Ni3Fe2Co2 (Imm2) | MEAM (force field) | conventional cell volume: 158.1 Å³ | number of atoms in the cell: 14 | volume per atom: 11.29 Å³
KBePO4 (Pna21) | r2SCAN meta-GGA | volume of the unit cell: 349.7 Å³ | number of formula units Z: 4
ScMg5Au4 (R-3m) | r2SCAN meta-GGA | volume of the unit cell (hexagonal axes, 60 atoms): 1112 Å³
YTaNb3N5 (R-3m) | r2SCAN meta-GGA | cell volume (hexagonal axes, Z = 6): 676.2 Å³
HfZrS2Se2 (Cm) | optB88-vdW | cell volume V: 290.5 Å³ | number of formula units Z: 2
Mg2Ir2In (Immm) | r2SCAN meta-GGA | cell volume: 180.5 Å³ | number of atoms in the cell: 10 | volume per atom: 18.05 Å³
Al3O4 (C2/c) | r2SCAN+rVV10 | volume of the unit cell: 1306 Å³ | number of atoms in the cell: 140
Lu2Sc2Hf3O12 (P-1) | GGA-PBE | volume of the unit cell: 236.5 Å³ | number of formula units Z: 1 | volume per atom: 12.45 Å³
VNi8 (I4/mmm) | r2SCAN meta-GGA | volume of the conventional unit cell: 191.4 Å³ | number of atoms in the cell: 18 | volume per atom: 10.63 Å³
VW3N5 (Cm) | MACE-MPA-0 (machine-learned potential) (remark: doubtful: it relaxed to a cell whose proportions differ from the given one's by over 8%) | unit cell volume: 194.0 Å³ | number of atoms in the cell: 18
SnO2 (tin dioxide) (Ibam) | PET-OMAD-S (machine-learned potential) | volume of the unit cell (Z = 12): 613.1 Å³
L10 CoPt (P4/mmm) | r2SCAN meta-GGA | cell volume V: 26.70 Å³ | number of atoms in the cell: 2
Zr2S (Cmcm) | GGA-PBEsol | cell volume V (12 atoms): 236.7 Å³
In3As2Sb (I-4m2) | DFT-LDA | unit cell volume: 355.3 Å³ | number of atoms in the cell: 12
Na3In2GaO6 (C2/m) | r2SCAN meta-GGA | unit cell volume: 279.8 Å³ | number of formula units Z: 2 | volume per atom: 11.66 Å³
ThP2O7 (thorium pyrophosphate) (P212121) | r2SCAN meta-GGA | unit cell volume: 696.8 Å³ | number of formula units Z: 4
Ga2AlNAs2 (Imm2) | PET-OMat-S (machine-learned potential) | unit-cell volume (12 atoms): 224.2 Å³ | volume per atom: 18.69 Å³
V3Zn6Al2Ga (C2/m) | r2SCAN+D3(BJ) | volume of the unit cell (Z = 2): 322.5 Å³
Pd2Zn3 (P-3m1) | r2SCAN meta-GGA | volume of the conventional unit cell: 79.55 Å³ | number of atoms in the cell: 5
Ta2W (P4/mmm) | HSE06 hybrid DFT | unit cell volume: 103.3 Å³ | number of atoms in the cell: 6 | volume per atom: 17.22 Å³
CaLa2SnO6 (P21/c) | GGA-PBE | unit cell volume (20 atoms): 293.6 Å³
defect chalcopyrite zinc aluminum selenide | r2SCAN+rVV10 | unit cell volume (14 atoms): 332.6 Å³ | volume per atom: 23.76 Å³
zircon scandium vanadate | r2SCAN+U | cell volume V: 281.5 Å³ | number of atoms in the cell: 24
Mg(ClO4)(O2) (F222) | r2SCAN meta-GGA | volume of the unit cell: 369.0 Å³ | number of atoms in the cell: 32